Simulation summary

| formula | space group | functional | R(450 nm) [%] | R(550 nm) [%] | R(633 nm) [%] | R(650 nm) [%] |
|---|---|---|---|---|---|---|
| La2AlGe2 | No. 12 | r²SCAN | 47 | 47 | 48 | 48 |